DFT results

r²SCAN predicts that V6AuAl (Pm-3) has a convex hull distance ΔE_hull of 39 meV atom⁻¹, an E_coh of 4.54 eV/atom, a density of states at the Fermi level of 1.20 per eV per atom, a γ_bare of 22.64 mJ/(mol K²), a calculated density of 7.71 g/cm³ and a formation energy per atom including spin-orbit coupling of -0.181 eV/atom.
r²SCAN gives ordered Mg0.5Zn2.5Pt (Immm, no. 71) a convex hull distance ΔE_hull of 99 meV atom⁻¹, an E_coh of 2.95 eV/atom, a density of states at the Fermi level of 0.29 per eV per atom, a γ_bare of 2.76 mJ/(mol K²), a calculated density of 9.51 g/cm³ and a formation energy per atom including spin-orbit coupling of -0.380 eV/atom.
r²SCAN predicts that ScHfCr4 (F222, no. 22) has a convex hull distance ΔE_hull of 157 meV atom⁻¹, an E_coh of 3.90 eV/atom, a density of states at the Fermi level of 1.03 per eV per atom, a γ_bare of 14.52 mJ/(mol K²), a calculated density of 6.96 g/cm³ and a formation energy per atom including spin-orbit coupling of 0.154 eV/atom.
r²SCAN gives SrAu2Ge2 (I4/mmm, no. 139) a vibrational entropy at 50 K of 50.5 J/(mol K), a vibrational entropy at 100 K of 109.0 J/(mol K), a vibrational entropy at 200 K of 186.0 J/(mol K), a vibrational entropy at 298 K of 234.0 J/(mol K), a vibrational entropy at 600 K of 320.0 J/(mol K) and a vibrational entropy at 1000 K of 383.5 J/(mol K).
r²SCAN gives Sc2ZrSi2 (P4/mbm, no. 127) a convex hull distance ΔE_hull of 110 meV atom⁻¹, an E_coh of 5.37 eV/atom, a density of states at the Fermi level of 0.71 per eV per atom, a γ_bare of 8.40 mJ/(mol K²) and a calculated density of 4.11 g/cm³.
r²SCAN predicts that Pd4PtBi (C2/m) has a convex hull distance ΔE_hull of 13 meV atom⁻¹, an E_coh of 4.23 eV/atom, a density of states at the Fermi level of 0.52 per eV per atom, a γ_bare of 7.38 mJ/(mol K²), a calculated density of 13.96 g/cm³ and a formation energy per atom including spin-orbit coupling of -0.116 eV/atom.
PBEsol+DMFT predicts that La4NiPt3Si4 (C2, no. 5) has a linear specific heat coefficient γ of 20.40 mJ/(mol K²).
r²SCAN predicts that BaMg2As2 (Fddd, no. 70) has a softest optical mode frequency at q = 0 (negative if unstable) of 40.42 cm-1, a directionally averaged linear coefficient of thermal expansion (CTE) at 300 K of 12.49 ppm/K, a Grüneisen γ(300 K) of 1.265, a heat capacity Cp at 300 K of 118.45 J/(mol K) and an absolute entropy at 298.15 K of 179.40 J/(mol K).
r²SCAN gives TaW4Cr (P4/mmm, no. 123) a convex hull distance ΔE_hull of 100 meV atom⁻¹, an E_coh of 7.19 eV/atom, a density of states at the Fermi level of 0.42 per eV per atom, a γ_bare of 5.94 mJ/(mol K²), a calculated density of 17.29 g/cm³ and a formation energy per atom including spin-orbit coupling of 0.035 eV/atom.
PET-MAD, by thermodynamic integration predicts that Mg17GaAl11 (Cm) has a melting temperature Tm calculated with a foundation potential of 594 K, a melting enthalpy ΔHm from a foundation-model potential of 171 kJ/mol and a relative volume change upon melting from a universal machine-learning interatomic potential of 3.1 %.
r²SCAN gives ScHf2B6 (P6/mmm, no. 191) a convex hull distance ΔE_hull of 0.0 meV atom⁻¹, an E_coh of 7.02 eV/atom, a density of states at the Fermi level of 0.15 per eV per atom, a γ_bare of 3.24 mJ/(mol K²), a calculated density of 8.69 g/cm³ and a formation energy per atom including spin-orbit coupling of -1.035 eV/atom.
r2SCAN+rVV10 predicts that AlGeTe3 (P-31m, no. 162) has a heat capacity at 50 K and constant volume of 51.0 J/(mol K), a heat capacity at 100 K and constant volume of 87.5 J/(mol K), a heat capacity at 200 K and constant volume of 112.0 J/(mol K), a heat capacity at 298 K and constant volume of 118.5 J/(mol K), a heat capacity at 600 K and constant volume of 123.0 J/(mol K) and a heat capacity at 1000 K and constant volume of 124.0 J/(mol K).